Computed values

According to r2SCAN with HSE06 band edges, W on the Ta site (WTa) in Li4TaNb3O12 [R3] (remark: further charges may be stable) has a (+/0) donor level above the valence band of 4.20 eV and a (+/0) donor level below the conduction band of 0.83 eV.

At the hybrid DFT (HSE06) level, an In self-interstitial (In(i)) in ordered In0.75Al0.25Sb [P-43m] (remark: further charges may be stable) shows a (+/0) donor level above the valence band of 0.84 eV and a (+/0) donor level below the conduction band of 0.00 eV.

According to r2SCAN with HSE06 band edges, a S self-interstitial (S(i)) in Mg5CdS6 [C2/m] has a (2+/+) double donor level above the valence band of 0.08 eV, a (2+/+) double donor level below the conduction band of 2.98 eV, a (+/0) donor level above the valence band of 0.50 eV and a (+/0) donor level below the conduction band of 2.57 eV.

According to r2SCAN with HSE06 band edges, an O self-interstitial (O(i)) in 2H-YCuO2 [P6_3/mmc] (remark: further charges may be stable) has a (0/−) acceptor level above the valence band of 1.77 eV, a (0/−) acceptor level below the conduction band of 2.18 eV, a (−/2−) double acceptor level above the valence band of 2.45 eV and a (−/2−) double acceptor level below the conduction band of 1.50 eV.

At the DD-RSH-CAM level, a H interstitial defect (H(i)) in CdBeS2 [I-42d] shows a (+/−) transition level above the valence band of 2.65 eV and a (+/−) transition level below the conduction band of 1.41 eV.

At the r2SCAN with HSE06 band edges level, P on the In site (PIn) in ordered In0.5Al0.5P [P-4m2] shows a (−/2−) double acceptor level above the valence band of 2.21 eV and a (−/2−) double acceptor level below the conduction band of 0.06 eV.

According to hybrid DFT (HSE06), C on the O site (CO) in orthorhombic-I hafnia (site 8c at 0.13 0.71 0.37) has a (4+/3+) transition level above the valence band of 2.33 eV, a (4+/3+) transition level below the conduction band of 3.64 eV, a (3+/2+) triple donor level above the valence band of 2.94 eV, a (3+/2+) triple donor level below the conduction band of 3.03 eV, a (2+/+) double donor level above the valence band of 3.04 eV and a (2+/+) double donor level below the conduction band of 2.93 eV.

According to hybrid DFT (HSE06), Al on Ge's site in Sr2GeO4 [Fddd] has a (+/0) donor level above the valence band of 0.79 eV, a (+/0) donor level below the conduction band of 4.44 eV, a (0/−) acceptor level above the valence band of 1.41 eV and a (0/−) acceptor level below the conduction band of 3.83 eV.

At the hybrid DFT (HSE06) level, S on the P site (SP) in K2AuP [Cmcm] shows a (+/0) donor level above the valence band of 1.46 eV and a (+/0) donor level below the conduction band of 0.04 eV.

At the r2SCAN with HSE06 band edges level, Sr on the In site (SrIn) in calcium ferrite-type strontium indate (site 4c at 0.07 0.25 0.39) shows a (0/−) acceptor level above the valence band of 1.12 eV and a (0/−) acceptor level below the conduction band of 2.34 eV.

At the hybrid DFT (HSE06) level, P on Si's site in Ba2ZnSi2O7 [C2/c] shows a (+/−) transition level above the valence band of 5.18 eV and a (+/−) transition level below the conduction band of 0.74 eV.

At the r2SCAN with HSE06 band edges level, Mn on the In site (MnIn) in ordered In0.25Al0.75N [Cm] shows a (2+/+) double donor level above the valence band of 0.84 eV, a (2+/+) double donor level below the conduction band of 2.66 eV, a (+/0) donor level above the valence band of 1.55 eV, a (+/0) donor level below the conduction band of 1.95 eV, a (0/−) acceptor level above the valence band of 2.48 eV and a (0/−) acceptor level below the conduction band of 1.03 eV.

According to hybrid DFT (HSE06), O on the S site (OS) in rock-salt strontium sulfide has a (2+/0) transition level above the valence band of 0.24 eV and a (2+/0) transition level below the conduction band of 3.21 eV.

According to r2SCAN with HSE06 band edges, Dy on the Li site (DyLi) in LiMg4Os2H13 [P6_3/mmc] (remark: further charges may be stable; 4f levels left out) has a (2+/+) double donor level above the valence band of 3.67 eV, a (2+/+) double donor level below the conduction band of 0.92 eV, a (+/−) transition level above the valence band of 3.87 eV and a (+/−) transition level below the conduction band of 0.72 eV.

At the r2SCAN+rVV10 with HSE06 band edges level, As on the Se site (AsSe) in orthorhombic tin monoselenide [Pnma] shows a (0/−) acceptor level above the valence band of 0.14 eV and a (0/−) acceptor level below the conduction band of 0.91 eV.

According to hybrid DFT (HSE06), a pair made of N on the O site and La on the Zr site (NO–LaZr) in monoclinic zirconium dioxide (remark: the host may rearrange around La_Zr–N_O(+5); La_Zr–N_O(+5) may not be converged; the host may rearrange around La_Zr–N_O(+4)) has a (5+/4+) transition level above the valence band of 0.82 eV and a (5+/4+) transition level below the conduction band of 4.39 eV.